| Formula | Functional | Valence band offset (InGaO3 relative to Rb2HgO2) [eV] | Conduction band offset (InGaO3 relative to Rb2HgO2) [eV] |
|---|---|---|---|
| hexagonal InGaO3 (11-20)/tetragonal Rb2HgO2 (001) | r²SCAN+rVV10 with HSE06 band edges | -0.143 | -0.239 |